First-principles data

Within GGA-PBE, KCr2O4 in C2/m is found to have a conventional cell volume of 186.8 Å³ and a number of formula units Z of 2.
Within TM, Mg<sub>6</sub>TiO<sub>8</sub> in Fm-3m is found to have a cell volume V of 598.2 Å³ and a number of formula units Z of 4.
YRh<sub>2</sub>B in Cmcm was studied in r²SCAN, where its volume of the conventional unit cell (Z = 4) equals 243.0 Å³.
Within r²SCAN, Pb<sub>2</sub>BiTaO<sub>6</sub> in R-3 is found to have a unit cell volume (hexagonal axes) of 453.5 Å³, a number of atoms in the cell of 30 and a volume per atom of 15.12 Å³.
Within r²SCAN, epsilon-TaN in P-62m is found to have a unit-cell volume (6 atoms) of 68.48 Å³.
Within PET-OMat-S (machine-learned potential), zincblende MgTe is found to have a volume of the conventional unit cell (8 atoms) of 276.3 Å³.
SrMgOsO<sub>4</sub> in I4mm was studied in r²SCAN, where its unit cell volume equals 177.6 Å³ and its number of formula units Z equals 2.
Y<sub>2</sub>O<sub>2</sub>Te in P-3m1 was studied in r2SCAN+rVV10, where its volume of the unit cell (Z = 1) equals 94.35 Å³.
Within MACE-MPA-0 (machine-learned potential), IrPtSi<sub>2</sub> in P2<sub>1</sub>/m is found to have a cell volume V (8 atoms) of 119.0 Å³.
Within HSE, Bi3Ni2CoO8 in Pmc21 is found to have a volume of the conventional unit cell of 372.7 Å³ and a number of formula units Z of 2.
GaAl<sub>3</sub>BP<sub>5</sub> in R3m was studied in r²SCAN, where its volume of the unit cell (hexagonal axes) equals 563.0 Å³ and its number of atoms in the cell equals 30.
PbAuO<sub>2</sub> in P-1 was studied in r²SCAN, where its unit cell volume equals 138.6 Å³, its number of formula units Z equals 2 and its volume per atom equals 17.32 Å³.